DFT results

With r2SCAN+rVV10, we obtain for Au4Sb2Sr3 in C2/m (remark: metallic, and in good metals electrons carry most of the heat) a Pugh's ratio B/G of 2.10, a longitudinal sound velocity of 3.29 km/s, a transverse sound velocity of 1.77 km/s, an average acoustic velocity of 1.98 km/s, a θ_Debye of 197 K and a minimum lattice thermal conductivity of 0.43 W/(m·K). With HSE06, we obtain for HfLi2MnO4 in I-4m2 a maximum absolute site-projected moment within Mn spheres of 4.16 Bohr magnetons. Calculations on C6H6AgClN4O4 in P-1 with r2SCAN+rVV10 yield a hole eff. mass (16° from c) of 2.1 m₀, a mh* (18° from a*) of 3.0 m₀ and a mh* normal to the ac plane of 35 m₀. Calculations on Bi3InNi2 in Amm2 with PBEsol yield an E_f of 0.07 eV/atom. Calculations on MgSe8W5 in F-43m with r²SCAN (remark: doubtful: the gap is so narrow that the bands may be inverted) yield a reciprocal of the direction-averaged inverse hole effective mass of 1.382 m₀. Calculations on Cl2Sr2Te in P-3m1 with LDA yield a minimum optical phonon frequency ω_min at the Γ point (imaginary modes negative) of 86.55 cm-1. Calculations on Ag5Au3 in Amm2 with PET-OMat-S (machine-learned potential) yield a minimum optical phonon frequency ω_min at the Γ point (imaginary modes negative) of 51.61 cm-1. With r²SCAN, we obtain for CuGe3Rh2Sr2 in Amm2 a spectral extent of optical hyperbolicity of 0.00 eV and a ⟨ε2^inter⟩ (800–2500 nm) of 24.